At the r2SCAN meta-GGA level, Ni₃Ir₇ (space group No. 12) shows a states at the Fermi level of 0.95 per eV per atom.